ZnAuY$_{2}$ [P4/mmm] / DFT-r2SCAN / electronic density of states N(E$_{F}$) with SO coupling: 0.57 per eV per atom